DFT results

P-6m2 MoP(10-11) on Fm-3m Al(111) was studied in r2SCAN+rVV10, where its work of separation per unit area equals 3.10 J m-2, its minimum interfacial distance equals 2.48 angstrom and its junction contact potential equals 0.21 eV.
famatinite-type Ga3AlAs4 was studied in r2SCAN meta-GGA, where its E_form equals -0.49 eV atom⁻¹.